Task: estimate the GGA-PBEsol result for HgMg3TeSe3 (Amm2, no. 38).
Answer: electron band mass 0.11 m₀

Task: estimate the r²SCAN result for Li4Y3BiS8 (R-3m, no. 166).
Answer: electron band mass 0.62 m₀

Task: estimate the r2SCAN+U result for BeNiGe2O6 (C2/c, no. 15).
Answer: electron band mass 0.41 m₀

Q: What does r²SCAN give for Li3TlRh2O6 (C2/m, no. 12)?
A: The electron band mass is 0.95 m₀.

Task: estimate the LDA result for MgMnTeO6 (P312, no. 149) (at 8 GPa) (remark: not the ground state).
Answer: electron band mass 0.91 m₀

Task: estimate the r2SCAN+D4+SOC result for CdAt2 (P4_2/nmc, no. 137).
Answer: electron band mass 0.13 m₀

Q: What does r2SCAN+rVV10 give for C36H38N4O2 (C2)?
A: The electron band mass is 3.70 m₀.

Q: What does r²SCAN give for SrRuTaO6 (P312)?
A: The electron band mass is 10.00 m₀.

Task: estimate the r2SCAN+rVV10 result for C10H4Br2N4S4 (P21/c).
Answer: electron band mass 1.90 m₀

Q: What does r²SCAN give for K2N2SO5 (Pnma, no. 62)?
A: The electron band mass is 8.30 m₀.

Task: estimate the rVV10 result for LiAuCl2 (R-3m, no. 166).
Answer: electron band mass 0.59 m₀

Q: What does r²SCAN give for ZnSnTeO6 (P321, no. 150)?
A: The electron band mass is 0.27 m₀.

Q: What does r²SCAN give for In2SnTe3S2 (P1)?
A: The electron band mass is 0.26 m₀.

Q: What does r2SCAN+rVV10 give for C24H30Cl4N4O2 (P-1, no. 2)?
A: The electron band mass is 38.00 m₀.

Task: estimate the r2SCAN+rVV10 result for Li6PbI8 (Fm-3m, no. 225).
Answer: electron band mass 0.44 m₀

Q: What does r2SCAN+rVV10 give for CsKGeSe2S (C2/m)?
A: The electron band mass is 0.98 m₀.